First-principles data

According to DFT (r2SCAN), Pd2Cu2Ag2Au in C2/m has a D(E_F) of 0.28 per eV per atom.
According to hybrid DFT (HSE06), Sr2FeO4 in I4/mmm (spins up-up-down-down) has a magnetization M of 0.00 μ_B/atom.
According to DFT (r2SCAN), Ir2NiMg2Si in Cmcm, orthorhombic has a bulk modulus of 176 GPa.
According to hybrid DFT (HSE06), electrons in HoNaSe2 in R-3m, rhombohedral has an absolute Seebeck coefficient S(T = 900 K) at doping level N = 1e+18 cm⁻³ of -666 μV K⁻¹, an absolute Seebeck coefficient S(T = 900 K) at doping level N = 1e+19 cm⁻³ of -468 μV K⁻¹, an absolute Seebeck coefficient S(T = 900 K) at doping level N = 1e+20 cm⁻³ of -274 μV K⁻¹ and an absolute Seebeck coefficient S(T = 900 K) at doping level N = 1e+21 cm⁻³ of -110 μV K⁻¹.
At the r²SCAN+U level, a random alloy of Ni0.667Cu0.333Nb2O6 in Pbcn (remark: The cell didn't keep the structure that is given, since the atoms of one kind of site moved 0.08 Å together, so its values are those of a distorted form) shows a ⟨Ni–O⟩ bond length of 2.07 Å and a ⟨Cu–O⟩ bond length of 2.07 Å.
According to DFT (r2SCAN), a (10-10)-oriented surface of VMoC2 in P-3m1, trigonal (7.4 Å film) has an E_vac − E_F of 4.58 eV.
At the r²SCAN+rVV10 level, ordered LaSb0.25As0.75 in Pmmm, orthorhombic shows a La 5d electron count per atom (filled states) of 1.9, a La 4f electron count per atom (filled states) of 0.2, a DOS-weighted average of E − E_F over occupied La 4f states of -1.17 eV, a Sb 5s electron count per atom (filled states) of 1.5, a DOS-weighted average of E − E_F over occupied Sb 5s states of -8.35 eV and a Sb 5p electron count per atom (filled states) of 3.8.
According to HSE06 + spin-orbit coupling, an InxAl1−xP (x = 0.875)/InAs1−xPx (x = 0.625) heterostructure, pseudomorphic on InP(001) has a conduction band offset E_c(InAs0.375P0.625) − E_c(In0.875Al0.125P) of -0.342 eV, a valence band offset E_v(In0.875Al0.125P) − E_v(InAs0.375P0.625) of -0.275 eV, a calculated band gap E_g of In0.875Al0.125P of 1.573 eV and a calculated band gap E_g of InAs0.375P0.625 of 0.956 eV.
At the DFT (r2SCAN) level, the (010) surface of Zr2CoS4 in Cm (3.6 Å film) shows a surface electron affinity χ of 4.47 eV.
At the r²SCAN+rVV10 level, R-3m Bi(0001) on P4/nmm SnO(001) shows a shortest interfacial contact distance of 3.61 Å and a dipole-induced potential shift at the interface of 0.07 eV.
According to DFT (r2SCAN), LaNa2AgI6 in R3, rhombohedral (remark: doubtful) has a direction-averaged hole mass m_h (harmonic mean) of 1.619 m₀.
At the DFT (r2SCAN) level, Cr2SrAs2 in I4/mmm, tetragonal shows a pressure derivative of the highest mode frequency of 5.0 cm-1/GPa, a −d ln ω_max/d ln V of 1.13, a minimum Grüneisen coefficient of vibrational modes with wavenumbers of at least 50 cm-1 of 0.8 and a bulk modulus of 58 GPa.